Simulation summary

Within r²SCAN, quasi-harmonic to first order, grossite monocalcium dialuminate is found to have an αV/3 at 300 K (r2SCAN) of 2.5 ppm/K, an average linear thermal expansion coefficient from 300 to 1000 K calculated with r2SCAN of 4.1 ppm/K, a r2SCAN Grüneisen parameter γ at 300 K of 0.41 and an isochoric temperature derivative of pressure at 300 K from r2SCAN of 0.91 MPa/K. Experiment gives it a linear thermal expansion coefficient of 5 10⁻⁶/K (273 to 1123 K).